Simulation summary

PBE run on Pb2HfTiO6 (Amm2) finished: unit-cell volume = 276.3 Å³, number of formula units Z = 2
HSE06 run on PoGa2Se4 (I4/m) finished: unit-cell volume (14 atoms) = 391.3 Å³
PET-OMAD-S (machine-learned potential) run on Ba2TiTe4 (I4/mmm) finished: unit-cell volume (Z = 2) = 486.3 Å³
r2SCAN run on Eu2NBr (P63/mmc) finished: unit-cell volume (Z = 2) = 178.4 Å³
r2SCAN+rVV10 run on Mg2GeS4 (Fd-3m) finished: unit-cell volume = 1085 Å³, number of atoms in the cell = 56, volume per atom = 19.37 Å³
r2SCAN+rVV10 run on NbCuNi6 (Cmmm) finished: unit-cell volume (Z = 2) = 180.4 Å³
PBEsol run on PtCuPTe2 (Cmc21) finished: unit-cell volume = 422.4 Å³, number of formula units Z = 4
PBE run on Mn (Im-3m) finished: unit-cell volume (2 atoms) = 22.02 Å³
SevenNet-l3i5 (machine-learned potential) run on RuPtAl2 (P4/mmm) finished: unit-cell volume = 55.72 Å³, number of atoms in the cell = 4
r2SCAN+D4 run on Tb3NS3 (Pnma) finished: unit-cell volume (28 atoms) = 587.4 Å³
r2SCAN run on DyThNi4 (Pmmm) finished: unit-cell volume = 104.9 Å³, number of formula units Z = 1
PBE+D3(BJ) run on ZrTe2 (P63/mmc) finished: unit-cell volume (6 atoms) = 176.9 Å³
r2SCAN+rVV10 run on zinc-blende BeSe finished: unit-cell volume = 137.0 Å³, number of atoms in the cell = 8, volume per atom = 17.13 Å³
PBEsol run on Ba2TiPbO6 (Fm-3m) finished: unit-cell volume (Z = 4) = 562.9 Å³
PET-MAD-S 1.6 (machine-learned potential) run on NaZn2AlSeS3 (Cm) finished: unit-cell volume (Z = 2) = 349.7 Å³
r2SCAN+rVV10 run on CrTi3Te8 (C2/m) finished: unit-cell volume (24 atoms) = 650.9 Å³
r2SCAN+rVV10 run on ScPdP (F-43m) finished: unit-cell volume (12 atoms) = 210.8 Å³
r2SCAN run on 24R-SiC (R3m) finished: unit-cell volume (hexagonal axes, Z = 24) = 495.6 Å³
r2SCAN+rVV10 run on C18H14ClP (P-1) finished: unit-cell volume = 704.5 Å³, number of atoms in the cell = 68, volume per atom = 10.36 Å³
r2SCAN run on NbCuSn (Pnma) finished: unit-cell volume (12 atoms) = 205.1 Å³
r2SCAN+U run on FeSO4 (Pnma) finished: unit-cell volume = 286.1 Å³, number of formula units Z = 4, volume per atom = 11.92 Å³
PBE run on PdCo (R-3m) (remark: not the ground state) finished: unit-cell volume (hexagonal axes, Z = 3) = 80.61 Å³, volume per atom = 13.43 Å³
HSE06 run on AgZr4InC2 (P-6m2) finished: unit-cell volume = 142.8 Å³, number of atoms in the cell = 8
SevenNet-l3i5 (machine-learned potential) run on Nb3Co3Ge2Si (P-62m) finished: unit-cell volume (9 atoms) = 126.8 Å³